Compound, Symmetry, Theory, Edge ratio ν_high/ν_low of the lowest-lying vibrational band gap predicted by an ML potential (1 for a gapless spectrum), Zero-point energy from a machine-learned potential [meV/atom], Vibrational contribution to the entropy at T = 298 K (ML potential) [J/(mol K)]
CaIr5Si3, P63/m, "PET-MAD, harmonic, on a structure that the potential relaxed and DFT didn't", 1.23, 38.5, 270.9
TiTaBi2, C2/m, "PET-MAD, harmonic, on a structure that the potential relaxed and DFT didn't", 1, 21.5, 171.2